Calculated properties

Compound; Symmetry; System; Functional; Remark; Result
Ca3Tl2Pb; No. 65; -; DFT (r2SCAN); -; "unscreened free-electron (Drude) plasma energy 5.36 eV; lowest unscreened intraband plasma energy over electric-field directions 4.73 eV; lowest plasmon energy ħω_pl 10.66 eV; quasi-static Q_LSPR (−ε1/ε2) at 633 nm 1.7; solar absorptance of an opaque sample 27 %; fraction of daylight transmitted by a 10-nm-thick film 49 %"
In7GaSe5S3; P3m1; at 4.5 GPa; HSE06+D3; -; calculated band gap Eg 1.35 eV
chalcopyrite ZnGeP2; I-42d; -; revPBE; -; "elastic constant C33 114 GPa; elastic constant C44 60.9 GPa; elastic constant C66 59.6 GPa"
Sc4WRu5; No. 123; -; DFT (r2SCAN); -; DOS(EF) 0.49 per eV per atom
ThAgIn; P63/mmc; neutral Th vacancy, Th-rich; DFT (r2SCAN); -; defect formation energy 1.75 eV
anatase TiO2; -; P_i, at the chemical potential limit most favorable to the defect; r²SCAN with HSE06 band edges; further charges may be stable; "ΔEf(q = +5) with the Fermi energy at the VBM -14.71 eV; ΔEf(q = +4) with the Fermi energy at the VBM -11.19 eV"
AgGa2O2(AsO4); No. 15; -; DFT (r2SCAN); -; "E_hull 70 meV/atom; atomization energy per atom 4.34 eV/atom; ρ 5.20 g/cm³"
C14H12CdN8S2; No. 2; electron transport; HSE06 + spin-orbit coupling; The electrons are so heavy that they may hop rather than move in bands, which the calculation assumes; "maximum PF/τ at 300 K 5.7 ×10¹⁰ W/(m K² s); maximum PF/τ at 600 K 6.6 ×10¹⁰ W/(m K² s); maximum PF/τ at 900 K 5.7 ×10¹⁰ W/(m K² s)"
MgCdZnO3; No. 8; -; DFT (r2SCAN); -; formation energy -1.86 eV/atom
WAl5; No. 182; holes in the valence band; r²SCAN + spin-orbit coupling; The undoped crystal's own electrons and holes change the coefficient by 10 μV/K or more up to 10²¹ per cm³ at 300 K, up to 10²¹ at 600 K and up to 10²¹ at 900 K, and the second set's often at heavier doping and lower temperature too. Those values, of which some even have their sign reversed, hang on the overlap, and on giving electrons and holes the same relaxation time. HSE06 gives these bands no gap; "Seebeck coefficient at 300 K and a carrier concentration of 1e+18 cm⁻³ -1 μV K⁻¹; Seebeck coefficient at 300 K and a carrier concentration of 1e+19 cm⁻³ -1 μV K⁻¹; Seebeck coefficient at 300 K and a carrier concentration of 1e+20 cm⁻³ -1 μV K⁻¹"
LiLuTi2O6; No. 26; -; DFT (r2SCAN); -; formation energy -3.37 eV/atom
AgCu2Al; No. 123; -; MACE-MPA-0 (machine-learned potential); -; mean atomic volume 14.0 Å3/atom
Ba2InGa2; No. 15; -; DFT (r2SCAN); -; "small-sphere absorption in water over the 400–700 nm range 20 μm²/μm³; small-sphere absorption in water over the 700–1350 nm range 5.9 μm²/μm³"
KCaNb2O6; No. 65; -; DFT (PBEsol); -; mean atomic volume 12.5 Å3/atom
CsBa2Pd2Si15; No. 216; -; DFT (r2SCAN); -; "rigidity modulus 35 GPa; Young's modulus E 90 GPa"
hexagonal InFeO3; -; at a pressure of 12 GPa; HSE12s; not the ground state; magnetic moment per atom 1.00 μB/atom